Calculated properties

We ran r²SCAN on the manganese rhodium silicide Mn₂Rh₃Si (Cmmm) and found that its compression modulus is 199 GPa. We ran r2SCAN+rVV10 on the tin bismuth antimonide Sn₃Bi₂Sb₆ (R-3m) and found that its ε′(633 nm) is -36 and its absorptive part ε2 of the complex permittivity for 633 nm light is 32. When half-Heusler MgPtSb is calculated with PBEsol+SOC, the Drude plasma frequency is 5.7 eV, the rms Fermi velocity √⟨v_F²⟩ is 0.80 ×10⁶ m/s, the ω_log is 12 meV, the ħω̄_2 is 16 meV, the λ⟨(ħω)²⟩ is 89 meV² and the λ-weighted median phonon energy is 11 meV. We ran r²SCAN on AgGeInO₄ (I-4) and found that its energy above the ground-state hull is 124 meV/atom, its atomisation energy per atom is 4.30 eV/atom and its calculated density is 5.20 g cm⁻³. When ScHfZnAl (P4mm) is calculated with r²SCAN, the stiffness matrix element C11 is 129 GPa, the stiffness matrix element C12 is 84.0 GPa, the stiffness matrix element C13 is 93.2 GPa, the stiffness matrix element C33 is 110 GPa, the stiffness matrix element C44 is 93.8 GPa and the stiffness matrix element C66 is 86.8 GPa. When a (010)-oriented surface of silver mercury indium sulfide AgHg₂InS₄ (Cm) (10.3 Å film) is calculated with HSEsol, the theoretical minimum direct band gap is 1.713 eV. We ran r²SCAN on La2Zn17 (R-3m) and found that its ε2 at 3 eV excluding the intraband (Drude) term is 14 and its ε2 at 5 eV excluding the intraband (Drude) term is 6.2. When a (0001)-oriented surface of telluronevskite (Bi₃Se₂Te) is calculated with r²SCAN, the surface energy per unit area is 0.0 J m⁻². When melt-quenched amorphous (Ga₂O₃)₀.₆₅₇(Al₂O₃)₀.₁₉₄(ZnO)₀.₁₄₈ is calculated with r2SCAN with HSE06's shift (remark: a learned potential made the glass), the index of refraction at 633 nm is 1.850. We ran MACE-MPA-0 (machine-learned potential) on the strontium gold silicide Sr₂AuSi (Amm2) and found that its enthalpy of formation is -0.5 eV/atom. We ran SevenNet-l3i5 (machine-learned potential) on the Mg-Sc-Cu compound MgScCu₂ (Fm-3m) (-2% biaxial strain in the (111) plane) and found that its minimum optical phonon frequency ω_min at the Γ point (imaginary modes negative) is 115.4 cm-1. When the Ni-Rh-Pt compound Ni₄RhPt₄ (I4/mmm) is calculated with r²SCAN, the absorption cross section per unit volume of a small sphere in water from 400 to 700 nm is 13 μm²/μm³ and the absorption cross section per unit volume of a small sphere in water from 700 to 1350 nm is 2.9 μm²/μm³. We ran rev-vdW-DF2 on Br₃H₃Hf₃S₂Te (Cm) and found that its theoretical bandgap is 1.9 eV. When Ba₂GeO₆Ti(211) (Pm-3m) is calculated with r2SCAN+rVV10, the surface energy per unit area is 1.4 J m⁻². We ran r2SCAN with HSE06 band edges on Li on Ca's site in CaSnO3 (Pnma) and found that its zero-phonon line for electron capture in charge state 0 is 2.99 eV, its reorganisation energy λ for electron capture by a centre of charge 0 is 1.11 eV, its average phonon energy for electron capture in charge state 0 is 50 meV, its lower bound on the Huang–Rhys factor S for electron capture in charge state 0 is 22.2, its classical electron capture barrier for charge state 0 is 0.80 eV and its Eem (radiative e⁻ capture, initial charge 0) is 1.88 eV. When an Ag_Cd center in rhombohedral CdO₄U (1 in 4) is calculated with r²SCAN, the energy of substitution is 2.9 eV. When the Zr-Pt-Zn compound Zr₂Pt₂Zn (P4/mbm) is calculated with r²SCAN, the zirconium 4d occupation number per atom is 3.1, the occupied Zr 4d band center relative to the Fermi level is -2.72 eV, the platinum 5d occupation number per atom is 8.9, the occupied Pt 5d band center relative to the Fermi level is -4.05 eV, the zinc 3d occupation number per atom is 10 and the occupied Zn 3d band center relative to the Fermi level is -7.13 eV. When a (110) film of Pd3In2Sb (about 12 Å thick (on the ordered crystal's own axes)) is calculated with PBEsol, the lattice parameter along the a axis is 5.539 angstrom, the b-axis lattice constant is 7.035 angstrom, the average nearest-neighbor distance is 2.667 angstrom and the z_max − z_min of the atomic positions is 10.39 angstrom. When MgTi4Ru5 (P4/mmm) is calculated with r²SCAN, the atomic volume is 15 Å³/atom. We ran r2SCAN+rVV10 on the lithium strontium rhenium nitride LiSr₂ReN₄ (P2₁/m) and found that its G is 47 GPa and its elastic modulus is 120 GPa. When the scandium selenide Sc₂Se₃ (R-3c) is calculated with PET-OMAD-S (machine-learned potential), the compression modulus is 67 GPa. We ran r²SCAN on the rubidium lanthanum palladium hydride RbLaPd₂H₆ (C2/c) and found that its me* (DOS) is 2.7 mₑ, its effective DOS Nc (T = 300 K) is 1.1e+20 per cm³, its energy offset of the second conduction band from the first is 0.17 eV, its effective hole mass is 1.9 mₑ, its density of states effective mass of holes is 5.5 mₑ and its effective density of states in the valence band at room temperature is 3.3e+20 per cm³. When S_O–Cuᵢ in baddeleyite-type HfO₂ is calculated with r²SCAN (remark: a level of S_O–Cu_i may be missing), the (4+/2+) charge transition level above the VBM is 0.70 eV, the (2+/+) charge transition level above the VBM is 1.46 eV and the (+/-) charge transition level above the VBM is 3.95 eV. When a V_Cu center in copper zirconium sulfide Cu₄Zr₇S₁₆ (R3m) (site 3a at 0 0 0.12) is calculated with HSE06 (remark: further charges may be stable), the (0/-) charge transition level above the VBM is 0.02 eV and the (0/-) charge transition level below the CBM is 1.07 eV. We ran r²SCAN on Sr4Rh2TiO9 (P321) and found that its G is 56.8 GPa, its elastic modulus is 147 GPa, its Poisson's ratio (μ) is 0.29, its calculated density is 5.78 g cm⁻³, its hydrostatic bulk modulus is 115 GPa and its universal anisotropic index is 0.29. We ran r2SCAN with HSE06 band edges on a V_Mg center in wolframite-type MgO₄W (P2/c) (in the growth that favours it most) (remark: further charges may be stable) and found that its ΔEf(q = +3) with the Fermi energy at the VBM is 1.01 eV, its ΔEf(q = +2) with the Fermi energy at the VBM is 1.73 eV, its ΔEf(q = +1) with the Fermi energy at the VBM is 3.11 eV, its ΔEf(q = 0) with the Fermi energy at the VBM is 4.58 eV, its ΔEf(q = -1) with the Fermi energy at the VBM is 5.54 eV and its ΔEf(q = -2) with the Fermi energy at the VBM is 6.90 eV. We ran r²SCAN on the lanthanum arsenide LaAs₂ (I4₁/amd) and found that its unscreened plasma energy of the conduction electrons is 4.78 eV, its minimum unscreened plasma energy over polarizations is 1.10 eV, its lowest plasmon energy is 15.46 eV, its αs (opaque sample) is 45 % and its hyperbolic bandwidth is 0.42 eV. When ordered Hf₀.₂₅Zr₀.₇₅O₂ (C222) is calculated with WC (remark: doubtful: it includes the strain energy of another functional's geometry), the enthalpy of formation is -3.6 eV/atom. We ran r2SCAN shifted to the HSE06 gap on Li8N2Po (I41md) and found that its direct absorption onset at α = 1 μm⁻¹ is 2.79 eV, its theoretical onset–gap separation (E_onset − E_gap) is 0.04 eV, its direct absorption onset at α = 10 μm⁻¹ is 3.47 eV, its direct contribution to the absorption coefficient at 589 nm is 0.00 per μm and its ideal solar cell efficiency η (thickness L = 0.5 μm, direct absorption) is 7.0 %. We ran r²SCAN on Hf₂N₂Po (I4/mmm) (remark: with spin-orbit coupling) and found that its ΔE vs. competing phases is 126 meV/atom. We ran r2SCAN+rVV10 on melt-quenched amorphous In₁₉Ge₂₆Se₅₅ (at.%) (remark: a learned potential made the glass) and found that its mass density (ρ) is 5.125 g cm⁻³, its Young's modulus E is 31.006 GPa, its ⟨CN⟩ is 3.280, its average bond length is 2.605 angstrom and its ΔEf is -0.336 eV/atom. When the Cr-Fe-Pt compound CrFePt₁₄ (P4/mmm) is calculated with r²SCAN, the Fermi-level density of states is 1.20 per eV per atom.